germanium(II) oxide (GeO) (space group #19) was studied in HSE06 hybrid DFT, where its total magnetic moment per atom equals 0.00 Bohr magnetons per atom.